Computed values

Crystal & Space group & Functional & Remark & Result \\
\hline
Zn$_{3}$TeSe$_{2}$ & Cc & r2SCAN+rVV10 and r2SCAN & - & elastic stiffness constant C$_{46}$ -10.1 GPa \\
NiErSi$_{2}$ & Cmcm & r2SCAN & - & elastic stiffness constant C$_{11}$ 202 GPa; elastic stiffness constant C$_{12}$ 100 GPa; elastic stiffness constant C$_{13}$ 72.4 GPa; elastic stiffness constant C$_{22}$ 215 GPa; elastic stiffness constant C$_{23}$ 119 GPa; elastic stiffness constant C$_{33}$ 235 GPa \\
Pb2MgWO6 & Pnma & r2SCAN & - & elastic stiffness constant C$_{44}$ 64.3 GPa; elastic stiffness constant C$_{55}$ 48.1 GPa; elastic stiffness constant C$_{66}$ 71.9 GPa \\
Sc6AsSe5 & C2/m & r2SCAN & - & elastic stiffness constant C$_{11}$ 145 GPa; elastic stiffness constant C$_{12}$ 47.5 GPa; elastic stiffness constant C$_{13}$ 60.3 GPa; elastic stiffness constant C$_{22}$ 143 GPa; elastic stiffness constant C$_{23}$ 63.4 GPa; elastic stiffness constant C$_{33}$ 129 GPa \\
MoAmO$_{4}$ & C2/c & r2SCAN+U & - & elastic stiffness constant C$_{11}$ 203 GPa; elastic stiffness constant C$_{12}$ 68.9 GPa; elastic stiffness constant C$_{13}$ 112 GPa; elastic stiffness constant C$_{22}$ 191 GPa; elastic stiffness constant C$_{23}$ 97.9 GPa; elastic stiffness constant C$_{33}$ 263 GPa \\
CuRuP & Pmn2$_{1}$ & r2SCAN & - & elastic stiffness constant C$_{44}$ 53.6 GPa; elastic stiffness constant C$_{55}$ 106 GPa; elastic stiffness constant C$_{66}$ 41.9 GPa \\
BaFeC$_{2}$O$_{6}$ & P-1 & r2SCAN+U & - & elastic stiffness constant C$_{24}$ -12.7 GPa; elastic stiffness constant C$_{25}$ -7.4 GPa; elastic stiffness constant C$_{26}$ 9.5 GPa; elastic stiffness constant C$_{34}$ 2.2 GPa; elastic stiffness constant C$_{35}$ -1.4 GPa; elastic stiffness constant C$_{36}$ 2.5 GPa \\
C$_{15}$H$_{12}$BrN$_{3}$O & P2$_{1}$ & r2SCAN+rVV10 & - & elastic stiffness constant C$_{11}$ 19.1 GPa; elastic stiffness constant C$_{12}$ 8.5 GPa; elastic stiffness constant C$_{13}$ 6.1 GPa; elastic stiffness constant C$_{22}$ 17.3 GPa; elastic stiffness constant C$_{23}$ 9.7 GPa; elastic stiffness constant C$_{33}$ 13.9 GPa \\
Y2Zn5Ge & Cmcm & r2SCAN & - & elastic stiffness constant C$_{11}$ 173 GPa; elastic stiffness constant C$_{12}$ 37.9 GPa; elastic stiffness constant C$_{13}$ 52.1 GPa; elastic stiffness constant C$_{22}$ 183 GPa; elastic stiffness constant C$_{23}$ 37.8 GPa; elastic stiffness constant C$_{33}$ 180 GPa \\
InScTe$_{2}$ & R3m & r2SCAN+rVV10 & - & elastic stiffness constant C$_{11}$ 61.2 GPa; elastic stiffness constant C$_{12}$ 21.0 GPa; elastic stiffness constant C$_{13}$ 21.7 GPa; elastic stiffness constant C$_{33}$ 73.4 GPa; elastic stiffness constant C$_{44}$ 22.9 GPa; elastic stiffness constant C$_{14}$ -3.1 GPa \\
Sn$_{2}$ScCa & Amm2 & r2SCAN & - & elastic stiffness constant C$_{44}$ 22.0 GPa; elastic stiffness constant C$_{55}$ 15.8 GPa; elastic stiffness constant C$_{66}$ 54.8 GPa \\
Sn$_{3}$Ir$_{4}$MgLa$_{2}$ & P-4m2 & r2SCAN & - & elastic stiffness constant C$_{11}$ 163 GPa; elastic stiffness constant C$_{12}$ 104 GPa; elastic stiffness constant C$_{13}$ 110 GPa; elastic stiffness constant C$_{33}$ 180 GPa; elastic stiffness constant C$_{66}$ 37.3 GPa \\
SnCr$_{2}$Ag$_{2}$S$_{6}$ & C2/m & r2SCAN & - & elastic stiffness constant C$_{44}$ 0.6 GPa; elastic stiffness constant C$_{55}$ 1.3 GPa; elastic stiffness constant C$_{66}$ 38.3 GPa; elastic stiffness constant C$_{15}$ -1.1 GPa; elastic stiffness constant C$_{25}$ 1.9 GPa; elastic stiffness constant C$_{35}$ -1.1 GPa \\
Al$_{2}$RuCo & Fm-3m & r2SCAN & - & elastic stiffness constant C$_{11}$ 336 GPa; elastic stiffness constant C$_{12}$ 108 GPa; elastic stiffness constant C$_{44}$ 137 GPa \\
Rh$_{2}$LaP & Cmcm & r2SCAN & - & elastic stiffness constant C$_{11}$ 211 GPa; elastic stiffness constant C$_{12}$ 113 GPa; elastic stiffness constant C$_{13}$ 112 GPa; elastic stiffness constant C$_{22}$ 186 GPa; elastic stiffness constant C$_{23}$ 111 GPa; elastic stiffness constant C$_{33}$ 218 GPa \\
BiSn$_{2}$Ba & Cmcm & r2SCAN+rVV10 & - & elastic stiffness constant C$_{11}$ 80.7 GPa; elastic stiffness constant C$_{12}$ 14.9 GPa; elastic stiffness constant C$_{13}$ 29.3 GPa; elastic stiffness constant C$_{22}$ 49.1 GPa; elastic stiffness constant C$_{23}$ 22.4 GPa; elastic stiffness constant C$_{33}$ 55.2 GPa \\
GaWHf & Pmmn & r2SCAN & - & elastic stiffness constant C$_{44}$ 87.3 GPa; elastic stiffness constant C$_{55}$ 89.0 GPa; elastic stiffness constant C$_{66}$ 183 GPa \\
Ag$_{2}$PtPdBa$_{8}$ & P2/m & r2SCAN & - & elastic stiffness constant C$_{44}$ 9.6 GPa; elastic stiffness constant C$_{55}$ 10.1 GPa; elastic stiffness constant C$_{66}$ 7.9 GPa; elastic stiffness constant C$_{15}$ 0.0 GPa; elastic stiffness constant C$_{25}$ 1.5 GPa; elastic stiffness constant C$_{35}$ -0.4 GPa \\
MnCuP$_{2}$O$_{7}$ & C2 & r2SCAN+U & elastically unstable & elastic stiffness constant C$_{44}$ 7.4 GPa; elastic stiffness constant C$_{55}$ 60.1 GPa; elastic stiffness constant C$_{66}$ 2.5 GPa; elastic stiffness constant C$_{15}$ 26.8 GPa; elastic stiffness constant C$_{25}$ 26.8 GPa; elastic stiffness constant C$_{35}$ 38.7 GPa \\
NiCoScP$_{2}$ & I-4m2 & r2SCAN & - & elastic stiffness constant C$_{11}$ 290 GPa; elastic stiffness constant C$_{12}$ 70.3 GPa; elastic stiffness constant C$_{13}$ 130 GPa; elastic stiffness constant C$_{33}$ 293 GPa; elastic stiffness constant C$_{44}$ 106 GPa; elastic stiffness constant C$_{66}$ 79.7 GPa \\
Hf$_{4}$CS$_{5}$ & C2/m & r2SCAN & - & elastic stiffness constant C$_{11}$ 194 GPa; elastic stiffness constant C$_{12}$ 35.4 GPa; elastic stiffness constant C$_{13}$ 29.4 GPa; elastic stiffness constant C$_{22}$ 223 GPa; elastic stiffness constant C$_{23}$ 50.8 GPa; elastic stiffness constant C$_{33}$ 154 GPa \\
EuCO$_{3}$ & Pnma & r2SCAN & - & elastic stiffness constant C$_{44}$ 35.8 GPa; elastic stiffness constant C$_{55}$ 35.2 GPa; elastic stiffness constant C$_{66}$ 27.0 GPa \\
AuNb$_{8}$ & I4/mmm & r2SCAN & - & elastic stiffness constant C$_{11}$ 250 GPa; elastic stiffness constant C$_{12}$ 163 GPa; elastic stiffness constant C$_{13}$ 140 GPa; elastic stiffness constant C$_{33}$ 261 GPa; elastic stiffness constant C$_{44}$ 47.0 GPa; elastic stiffness constant C$_{66}$ 46.8 GPa \\
VNiNa$_{2}$F$_{7}$ & Imma & r2SCAN+U & - & elastic stiffness constant C$_{11}$ 126 GPa; elastic stiffness constant C$_{12}$ 50.0 GPa; elastic stiffness constant C$_{13}$ 33.8 GPa; elastic stiffness constant C$_{22}$ 109 GPa; elastic stiffness constant C$_{23}$ 43.9 GPa; elastic stiffness constant C$_{33}$ 101 GPa \\
CoZr$_{6}$Se$_{2}$ & P-62m & r2SCAN & - & elastic stiffness constant C$_{11}$ 216 GPa; elastic stiffness constant C$_{12}$ 84.6 GPa; elastic stiffness constant C$_{13}$ 83.9 GPa; elastic stiffness constant C$_{33}$ 217 GPa; elastic stiffness constant C$_{44}$ 78.8 GPa \\
CaTiPt & P4/nmm & r2SCAN & - & elastic stiffness constant C$_{11}$ 134 GPa; elastic stiffness constant C$_{12}$ 55.1 GPa; elastic stiffness constant C$_{13}$ 54.4 GPa; elastic stiffness constant C$_{33}$ 91.8 GPa; elastic stiffness constant C$_{44}$ 28.9 GPa; elastic stiffness constant C$_{66}$ 26.1 GPa \\
AuIrMg$_{2}$ & I4/mmm & r2SCAN & - & elastic stiffness constant C$_{11}$ 203 GPa; elastic stiffness constant C$_{12}$ 80.9 GPa; elastic stiffness constant C$_{13}$ 110 GPa; elastic stiffness constant C$_{33}$ 150 GPa; elastic stiffness constant C$_{44}$ 85.2 GPa; elastic stiffness constant C$_{66}$ 73.3 GPa \\
Sn$_{4}$Ba & Cmcm & r2SCAN & - & elastic stiffness constant C$_{44}$ 18.5 GPa; elastic stiffness constant C$_{55}$ 24.6 GPa; elastic stiffness constant C$_{66}$ 26.0 GPa \\
CrPdSbO$_{6}$ & P4$_{2}$nm & r2SCAN+U and PBEsol+U & - & elastic stiffness constant C$_{11}$ 258 GPa; elastic stiffness constant C$_{12}$ 224 GPa; elastic stiffness constant C$_{13}$ 153 GPa; elastic stiffness constant C$_{33}$ 480 GPa; elastic stiffness constant C$_{44}$ 117 GPa; elastic stiffness constant C$_{66}$ 221 GPa \\
ScHfP2 & I41/amd & r2SCAN & - & elastic stiffness constant C$_{11}$ 305 GPa; elastic stiffness constant C$_{12}$ 40.8 GPa; elastic stiffness constant C$_{13}$ 40.7 GPa; elastic stiffness constant C$_{33}$ 290 GPa; elastic stiffness constant C$_{44}$ 61.7 GPa; elastic stiffness constant C$_{66}$ 64.3 GPa \\
Pd$_{2}$Ba$_{3}$Ge$_{4}$ & C2/m & r2SCAN & - & elastic stiffness constant C$_{44}$ 28.4 GPa; elastic stiffness constant C$_{55}$ 35.5 GPa; elastic stiffness constant C$_{66}$ 27.1 GPa; elastic stiffness constant C$_{15}$ -5.1 GPa; elastic stiffness constant C$_{25}$ -13.7 GPa; elastic stiffness constant C$_{35}$ -10.8 GPa \\
Tm$_{2}$OS$_{2}$ & P2$_{1}$/c & r2SCAN & - & elastic stiffness constant C$_{11}$ 163 GPa; elastic stiffness constant C$_{12}$ 72.2 GPa; elastic stiffness constant C$_{13}$ 61.2 GPa; elastic stiffness constant C$_{22}$ 177 GPa; elastic stiffness constant C$_{23}$ 89.4 GPa; elastic stiffness constant C$_{33}$ 164 GPa \\